Computed values

cubic PbZrO3 (space group Pm-3m), (100) surface / r2SCAN+rVV10 / surface electron affinity (semilocal DFT) 2.69 eV / surface semilocal ionization energy 5.53 eV
UTeO6(110) slab (space group Cmcm, orthorhombic) / r2SCAN+rVV10 / surface electron affinity (semilocal DFT) 4.32 eV / surface semilocal ionization energy 6.22 eV